First-principles data

At the DFT (LDA) level, Cu2RhBa (No. 166) shows a density of states within about 0.2 eV of the Fermi energy of 0.510 states/eV per atom and a mean Fermi speed of 4.695 10⁵ m/s.

At the HISS level, Mg4Pd5Au (P4/mmm) shows a density of states within about 0.2 eV of the Fermi energy of 0.217 states/eV per atom.

At the HSE12s+SOC level, TaYN2 (No. 166) shows a density of states within about 0.2 eV of the Fermi energy of 0.270 states/eV per atom and a mean Fermi speed of 7.000 10⁵ m/s.

At the v2-sregTM level, In2Pd4LuMg (No. 166) (+1.5% uniaxial strain along [0001], other dimensions held) shows a density of states within about 0.2 eV of the Fermi energy of 0.377 states/eV per atom.

According to DFT (LDA), the (001) surface of Zr3CoGe2 (Pnma) (10.4 Å film) has a density of states within about 0.2 eV of the Fermi energy of 0.864 states/eV per atom.

According to DFT-r2SCAN, ZnSbAs (No. 156) (on the lattice of HgSbAs) has a density of states within about 0.2 eV of the Fermi energy of 0.342 states/eV per atom and a mean Fermi speed of 7.823 10⁵ m/s.

According to HSEsol+SOC, Ga5InAg (No. 123) (+1.2% biaxial strain in the (110) plane) has a density of states within about 0.2 eV of the Fermi energy of 0.254 states/eV per atom and a mean in-plane stress (negative in compression) of 0.425 GPa.

At the DFT-PBEsol level, Cu2Pt3Sr (No. 191) (remark: doubtful) shows a density of states within about 0.2 eV of the Fermi energy of 0.560 states/eV per atom.

At the TM level, PdCo4Fe2 (No. 160) shows a density of states within about 0.2 eV of the Fermi energy of 0.949 states/eV per atom, a spin polarization near the Fermi level of -66.11 % and a maximum spin magnetic moment on a single atom of 2.556 Bohr magnetons.

According to DFT (LDA), TlTmTe2 (No. 166) (remark: not the ground state) has a density of states within about 0.2 eV of the Fermi energy of 4.022 states/eV per atom, a mean Fermi speed of 0.564 10⁵ m/s, a spin polarization near the Fermi level of -89.74 % and a maximum spin magnetic moment on a single atom of 1.431 Bohr magnetons.

According to DFT-r2SCAN, Bi2Ag3Ce (No. 164) has a density of states within about 0.2 eV of the Fermi energy of 1.540 states/eV per atom, a spin polarization near the Fermi level of 97.62 % and a maximum spin magnetic moment on a single atom of 0.928 Bohr magnetons.

According to DFT-r2SCAN, TiZrHf2N4 (No. 12) (+3% biaxial strain in the (100) plane) has a density of states within about 0.2 eV of the Fermi energy of 0.373 states/eV per atom and a mean in-plane stress (negative in compression) of 14.18 GPa.